Computed values

Crystal	Space group	Case	Method	Result
Rb2CuCo3F12	P-1	-	r²SCAN+U shifted to the HSE06 gap	long-wavelength limit of the optical refractive index n_∞ 1.69; high-frequency dielectric constant 2.87; zero-frequency electronic birefringence Δn(0) 0.246; optical anisotropy Δn (589 nm) 0.988; threshold energy for direct absorption of 1 per micrometer 1.55 eV; calculated E_onset − E_g 0.01 eV
P-6m2 WC(10-11) on Pm-3m ScPt(110)	-	-	r²SCAN+rVV10	ideal work of separation (W_sep) 3.29 J m-2; closest atomic contact across the interface 2.41 Å; work function difference (WC minus ScPt) 0.52 eV
Pm-3m CoGa(110) on I222 Ag2BaSnSe4(001), fit 2	-	-	r²SCAN+rVV10	closest atomic contact across the interface 2.34 Å; interfacial dipole 0.119 eV
BaSrCdSb2	Cm	-	B3LYP+SOC	volume 38.1 Å3/atom
tetragonal Ni12P5	-	(101) slab, P-terminated, with Ni beneath and, on the other side, terminated by 2 Ni, with NiP beneath	r²SCAN	average surface energy 1.43 J m-2; mean direction-averaged surface stress (tensile positive) 1.1 N/m
Li3AlMo2O6(AsO4)2	P-1	-	r²SCAN	lattice vibrational free energy at 50 K 77 meV per atom; lattice vibrational free energy at 100 K 76 meV per atom; lattice vibrational free energy at 200 K 68 meV per atom; lattice vibrational free energy at 298 K 54 meV per atom; lattice vibrational free energy at 600 K -24 meV per atom; lattice vibrational free energy at 1000 K -182 meV per atom
MnNi2InN	P4/mmm	-	r²SCAN	worst-axis ρ_0λ 16.9 ×10⁻¹⁶ Ω m²
VCoRuSi	F-43m	-	r²SCAN	ρ 8.14 g/cm^3